Compound & Space group & Method & Calculated smallest direct band-gap energy E$_g$,dir [eV] & Calculated band-gap energy (incl. SOC) [eV] \\
\hline
CaGe(BO$_3$)$_2$ & #148 & hybrid DFT (HSE06) & 6.95 & 6.70 \\